Computed values

tetragonal TaHgO3 (space group P4_12_12) by DFT-r2SCAN -> unit cell volume 595.6 Å³, number of formula units Z 8, volume per atom 14.89 Å³
tetragonal CuPt5Co4 (space group P4/mmm) by PET-OMat-S (machine-learned potential) -> unit-cell volume (10 atoms) 135.4 Å³, volume per atom 13.54 Å³
cubic WAgO3 (space group Pm-3m) by DFT-r2SCAN -> volume of the unit cell 59.16 Å³, number of atoms in the cell 5, volume per atom 11.83 Å³
tetragonal Ba2SH2 (space group I4/mmm) by optB88-vdW -> unit cell volume (Z = 2) 233.8 Å³, volume per atom 23.38 Å³
tetragonal PdV8 (space group I4/mmm) by DFT-r2SCAN -> cell volume V (18 atoms) 240.8 Å³
ZrSiC2 (space group P63mc) by WC -> conventional cell volume 106.5 Å³, number of atoms in the cell 8
monoclinic SnAg3P7 (space group P2_1/m) by DFT-r2SCAN -> volume of the unit cell 441.8 Å³, number of atoms in the cell 22
trigonal S (space group P3_121) by r2SCAN+D4 -> unit cell volume (3 atoms) 75.77 Å³
hexagonal ZnKPO4 (space group P6_3) by DFT-r2SCAN -> volume of the unit cell 205.0 Å³, number of formula units Z 2, volume per atom 14.64 Å³
LiBe2BO4 (space group I-42m) by DFT-r2SCAN -> volume of the conventional unit cell (16 atoms) 111.0 Å³
tetragonal CoRuNb2 (space group P4/mmm) by DFT-PBE -> cell volume 61.04 Å³, number of atoms in the cell 4
trigonal NbTa4MoC6 (space group P3m1) by optB86b-vdW -> unit cell volume (12 atoms) 132.1 Å³
tetragonal ZnCoZrSc (space group P4mm) by HISS -> cell volume 71.37 Å³, number of formula units Z 1
tetragonal NbTaS (space group P4/nmm) by optB86b-vdW -> unit cell volume 100.8 Å³, number of atoms in the cell 6, volume per atom 16.80 Å³
rhombohedral In4MnPbS8 (space group R3m) by DFT-r2SCAN -> conventional cell volume (hexagonal axes, 42 atoms) 1008 Å³
orthorhombic TiHfSrBaO6 (space group Pmmm) by DFT-PBE -> volume of the conventional unit cell 135.9 Å³, number of formula units Z 1